DFT results

[r2SCAN] tetragonal NbTa2 (I4/mmm, no. 139): minimum ħω_p over polarizations = 7.72 eV, fraction of incident solar radiation absorbed by a flat surface = 32 %, plasmonic quality factor −ε_1/ε_2 at 633 nm = 0.33, reflectivity at 633 nm = 49 %, VLT of a 10 nm film = 36 %
[r²SCAN, of the electrons alone, at long wavelengths] monoclinic I3OTa (C2/m, no. 12): birefringence δ = 0.045, n = 2.479
[r2SCAN] tetragonal FrS2Sc (I-42d, no. 122): crystal density = 3.96 g/cc, decomposition energy (negative if stable) = 80 meV atom⁻¹
[r2SCAN] Ca2La3H13 (C2/m): atomic volume = 11.6 Å³ per atom
[r2SCAN] tetragonal CaGeO3 (I4/mcm, no. 140): net spin moment = 0.00 μB per atom
[HSE06] AgSnSbSe3 (P3m1): theoretical lowest direct bandgap = 0.29 eV
[r²SCAN+U] orthorhombic BaGdMoO4 (Cmcm, no. 63): decomposition energy (negative if stable) = 28 meV atom⁻¹
[PET-OMat-S (machine-learned potential)] orthorhombic Mg2ScTa (Pmm2, no. 25): atomic volume = 20.8 Å³ per atom